Calculated properties

TaLi6NaO6 (R-3m); r²SCAN shifted to the HSE06 gap; onset of direct absorption at 1 per μm: 5.77 eV; theoretical onset above band gap: 0.27 eV; onset of direct absorption at 10 per μm: 6.38 eV; direct absorption at 589 nm: 0.00 per μm; efficiency of an ideal solar cell 0.5 μm thick by direct absorption: 0.0 %
L21 InNi2U, +1.2% biaxial strain in the (001) plane; DFT (r2SCAN); lowest optical phonon at the zone centre (negative if imaginary): -60.57 cm⁻¹
NaZr2Cl6 (P-31m); SCAN; density of states within about 0.2 eV of the Fermi level: 0.965 states/eV per atom
ordered Hf0.5Zr0.5Si (Pmc2_1); DFT (r2SCAN); colour CIELAB (L*): 75; colour CIELAB (a*): 2; colour CIELAB (b*): 5; colour CIELAB (C*): 6
InSnBi (F-43m); r²SCAN+rVV10 (remark: elastically unstable); elastic constant (C11): 41.7 GPa; elastic constant (C12): 38.5 GPa; elastic constant (C44): -3.3 GPa
Sc3GaO6 (Cmc21), neutral O vacancy (site 3 of 4), 40-atom cell; hybrid DFT (HSE06); mean outward shift of the defect site's first shell of neighbours: 0.024 Å; largest shift of a host atom: 0.073 Å
monoclinic HfO2 (P21/c), La on Hf's site next to interstitial F; DFT (r2SCAN) (remark: F_i can rearrange into a lower defect); binding energy (positive if they attract) (La_Hf(-1) + F_i(-1) → La_Hf–F_i(-2)): 0.56 eV
MnAg2Cs3Cl8 (P-3m1); r²SCAN+U+rVV10; spin polarisation of current: 100 %
InAcIO6 (P312); hybrid DFT (HSE06); theoretical least direct gap: 3.08 eV
MnP-type nickel germanide; DFT (r2SCAN); formation energy: -0.3 eV/atom
FeSi4As4 (P1); DFT (r2SCAN) (remark: without LO-TO splitting); highest zone-center phonon frequency: 427 cm-1
InTl2SbCl6 (R3); r²SCAN+rVV10; electron density of states mass: 4.5 m_e; effective density of conduction states at 300 K: 2.4e+20 per cm³; distance to the next conduction band: 0.16 eV; hole mass: 1.5 m_e; hole density of states mass: 1.4 m_e; effective density of valence states at 300 K: 4.1e+19 per cm³